AlSiCN in #156
functional: PBEsol+D3(BJ)
conventional cell volume: 41.37 Å³
number of formula units Z: 1

zinc(II) selenide (ZnSe)
functional: DFT-PBE
conventional cell volume (Z = 4): 188.5 Å³
volume per atom: 23.56 Å³

Hg2PbSTe2 in #156
functional: MACE-MPA-0 (machine-learned potential)
conventional cell volume: 220.8 Å³
number of formula units Z: 1

Zr2HfS3Se3 in #146
functional: r²SCAN+D3(BJ)
conventional cell volume (hexagonal axes, 27 atoms): 648.1 Å³